DFT results

crystal; space group; case; theory; E_b of the most loosely bound Na atom [eV]; deinsertion voltage for the most easily removed sodium atom [V]; partial atomic volume of the most easily extracted sodium atom [Å^3]; change in total magnetic moment of the cell on removing one Na atom [μB]; onset potential for sodium extraction [V]
sodium trisilicate (Na2Si3O7); C2/c; element: Na; r2SCAN meta-GGA; 4.67; 4.67; -2.7; 0.99; 4.67